DFT results

L10 MnAl by r2SCAN, with independent particles -> film extinction coefficient at 248 nm 2.31, film refractive index at 248 nm 2.21